First-principles data

Ta2PdSe2S4 (C2/m, monoclinic) | r2SCAN+rVV10 | plasma energy ħω_p 0.51 eV | r.m.s. Fermi speed 2.36 ×10⁵ m/s | product of electrical resistivity ρ and carrier mean free path λ 516 ×10⁻¹⁶ Ω m² | smallest intraband plasma frequency 0.16 eV | maximum Drude plasma frequency 0.81 eV | product of bulk resistivity and mean free path (ρ_0λ) along the optimal axis 216 ×10⁻¹⁶ Ω m²
Li2SnTeO6 (Pnn2, orthorhombic) | HSEsol (remark: without LO-TO splitting) | highest Γ-point phonon frequency 814 cm-1